DFT results

Ba2O24Ti11 in #1 | HSE06, on the structure from r²SCAN+rVV10 | high-frequency dielectric constant (HSE06): 4.79